DFT results

Crystal & Symmetry & System & Method & Remark & Result \\
\hline
ZnKFr$_2$F$_6$ & Fm$\bar{3}$m & - & DFT (r2SCAN) & - & unscreened Drude plasma energy 0.81 eV; lowest volume plasmon energy E$_p$ 0.53 eV; threshold photon energy ħω_ib for interband absorption 0.94 eV; above-plasmon transparency window width 0.40 eV; opaque-surface solar absorptance α$_{sol}$ 91 %; visible light transmittance of a 10 nm film 82 % \\
TaMn$_2$Na$_3$S$_6$ & C2/m & - & DFT (r2SCAN) & - & Mn-projected spin moment magnitude from a calculation with spin-orbit coupling 4.32 Bohr magnetons \\
Zr(10$\bar{1}$0) [P6$_3$/mmc] grown on Se(10$\bar{1}$0) [P3$_1$21] & - & - & r2SCAN+rVV10 & - & minimum atom–atom distance between film and substrate 2.47 Å; interface dipole potential -1.44 eV \\
InCu$_2$BSe$_4$ & I$\bar{4}$2m & - & hybrid HSE06, quasi-harmonic to first order & - & coefficient of linear thermal expansion α$_c$ along c at 300 K calculated with the HSE06 hybrid functional 16.4 ×10⁻⁶ K⁻¹ \\
Ga$_2$CuMg$_2$ & C2/m & - & DFT (r2SCAN) & - & formation energy from the elements -0.17 eV atom⁻¹ \\
β1-AlCu$_3$ & Fm$\bar{3}$m & p-type conduction & r2SCAN with spin–orbit coupling & The undoped crystal's own electrons and holes change the coefficient by 10 μV/K or more up to 10²¹ per cm³ at 300 K, up to 10²¹ at 600 K and up to 10²¹ at 900 K, and the second set's often at heavier doping and lower temperature too. Those values hang on the overlap, and on giving electrons and holes the same relaxation time. r2SCAN can close a real gap & thermopower at 600 K for a doping level of 1e+18 cm⁻³ 0 μV/K; thermopower at 600 K for a doping level of 1e+19 cm⁻³ 0 μV/K; thermopower at 600 K for a doping level of 1e+20 cm⁻³ 0 μV/K; thermopower at 600 K for a doping level of 1e+21 cm⁻³ 0 μV/K \\
TaNbB4 & Immm & - & DFT (r2SCAN) & - & V$_{zz}$(Ta) 9.99 ×10²¹ V/m²; asymmetry parameter η of the Ta EFG tensor 0.02; modulus of the tantalum nuclear quadrupole coupling e²Qq/h 766 MHz; highest-frequency Ta NQR line 164 MHz; V$_{zz}$(Nb) 4.45 ×10²¹ V/m²; asymmetry parameter η of the Nb EFG tensor 0.04 \\
Mo$_2$Nd$_2$O$_7$ & I4$_1$/a & - & r2SCAN+U & - & modulus of rigidity 86.1 GPa; Young's modulus 225 GPa; Poisson's ratio 0.30; calculated density 6.76 g/cc; bulk modulus B 191 GPa; universal anisotropic index 0.00 \\
potassium terbium copper sulfide KTb$_2$CuS$_4$ & Cmcm & - & DFT (r2SCAN) & - & rms atomic displacement of potassium per Cartesian direction at 0 K 0.063 Å; rms atomic displacement of terbium per Cartesian direction at 0 K 0.034 Å; rms atomic displacement of copper per Cartesian direction at 0 K 0.051 Å; rms atomic displacement of sulfur per Cartesian direction at 0 K 0.051 Å \\
Hf$_4$CTe$_5$ & C2/m & - & DFT (r2SCAN) & - & dip position in the reflection spectrum 390 nm; reflectance at the local minimum of the reflection spectrum 33 % \\
CrCoF$_5$ & Immm & - & r2SCAN+U & - & energy separation to the next valence band of the same spin 0.03 eV \\
Ca$_3$Ge$_4$ & P6$_3$/m & point defect V$_\text{Ca}$, site 2a at 0 0 0.25, in the growth that favours it most & r2SCAN with HSE06 band edges & - & formation energy with the Fermi level at midgap 1.58 eV \\